First-principles data

We ran OFR2 on Ga3AsSb2 [P-3m1] (on the lattice of In3AsSb2) and found that its near-Fermi-level density of states (DOS, window half-width ≈ 0.2 eV) is 0.603 states/eV per atom.